r2SCAN meta-GGA run on tetragonal AgBiCr4O14 (space group I4) finished: electron DOS effective mass = 14 m_0, CB effective density of states at 300 K = 1.2e+21 cm^-3, energy difference between the first and second conduction bands = 0.00 eV, hole mass = 48 m_0, hole density-of-states effective mass = 26 m_0, VB effective density of states at 300 K = 3.4e+21 cm^-3
r2SCAN meta-GGA run on YMg14Al (space group Amm2) (remark: metallic, and in good metals electrons carry most of the heat) finished: Pugh's ratio B/G = 2.28, longitudinal sound velocity vL = 5.65 km s⁻¹, vt = 2.97 km s⁻¹, mean sound velocity vm = 3.32 km s⁻¹, Debye temperature (ΘD) = 349 K, lower limit of lattice thermal conductivity = 0.80 W/(m·K)
r²SCAN+rVV10 run on CuSbAs2 (space group I-42d), at 600 K finished: intragrain lattice thermal conductivity along a for a grain size of 100 nm = 3.0 W/(m·K), κL along b in a single 100 nm grain = 3.0 W/(m·K), single-grain lattice thermal conductivity κl (c axis, 100 nm grain) = 2.8 W/(m·K)
r2SCAN meta-GGA run on orthorhombic TiFeP (space group Pnma), germanium dissolved at low concentration (remark: it replaces P) finished: dissolution enthalpy under solute-saturated conditions = 0.09 eV, misfit volume ΔV = 5.1 Å³ per solute atom
HSE06 hybrid DFT run on Tl3Cr2PuSe6 (space group C2/m) finished: calculated band gap in one spin channel = 1.00 eV
r2SCAN meta-GGA run on orthorhombic scandium sesquiselenide (Sc2Se3) (space group Fddd), (0 1 0) surface finished: surface ionization potential = 5.61 eV
r2SCAN meta-GGA run on monoclinic ordered Mg0.8Zn0.2O (space group C2/m) finished: electron mass parallel to the b-axis = 0.36 m_0, electron mass 7° off the ab-plane normal = 0.36 m_0, effective mass of electrons at an angle of 7° to the crystallographic a axis = 0.36 m_0
TM run on cubic silver(III) fluoride (AgF3) (space group Im-3), oxygen on the fluorine site (O_F), 1/24 substitution (remark: doubtful: it includes the strain energy of another functional's geometry) finished: ΔE_sub = 2.62 eV